tetragonal LaRhAuSn$_{2}$ intermetallic (P4/nmm) by r²SCAN -> absorption cross section per unit volume of a small sphere in water from 400 to 700 nm 21 μm²/μm³, absorption cross section per unit volume of a small sphere in water from 700 to 1350 nm 7.1 μm²/μm³